LiSeAsO (space group Cm) by PBEsol → volume of the unit cell (Z = 2) 146.6 Å³